Calculated properties

With DFT (r2SCAN), we obtain for monoclinic tridymite (silica) (Cc, No. 9) a highest piezoelectric coupling k² for thickness-longitudinal vibration of 0.0 %, a d<sub>33</sub>,max of 0.3 pC/N, a piezoelectric coefficient e<sub>33</sub> along the direction of its maximum of 0.02 C/m², a highest e<sub>31</sub>,f of a substrate-clamped film of 0.03 C/m², a g<sub>33</sub>,max of 10.2 mV m/N and a largest ratio of the squared effective piezoelectric coefficient e<sub>31</sub>,f to the absolute permittivity of 0.0 GPa.
Calculations on Rb3KBa4Ti4Nb4O24 (Cm) with DFT (r2SCAN) yield a highest piezoelectric coupling k² for thickness-longitudinal vibration of 50.9 %, a d<sub>33</sub>,max of 225.8 pC/N, a piezoelectric coefficient e<sub>33</sub> along the direction of its maximum of 5.51 C/m², a highest e<sub>31</sub>,f of a substrate-clamped film of 11.14 C/m², a g<sub>33</sub>,max of 141.0 mV m/N and a largest ratio of the squared effective piezoelectric coefficient e<sub>31</sub>,f to the absolute permittivity of 110.1 GPa.
Calculations on CaCuLiS<sub>4</sub>Si (P3<sub>1</sub>, No. 144) with DFT (r2SCAN) yield a highest piezoelectric coupling k² for thickness-longitudinal vibration of 1.5 %, a d<sub>33</sub>,max of 7.8 pC/N, a piezoelectric coefficient e<sub>33</sub> along the direction of its maximum of 0.41 C/m², a highest e<sub>31</sub>,f of a substrate-clamped film of 0.44 C/m², a g<sub>33</sub>,max of 69.0 mV m/N and a largest ratio of the squared effective piezoelectric coefficient e<sub>31</sub>,f to the absolute permittivity of 1.7 GPa.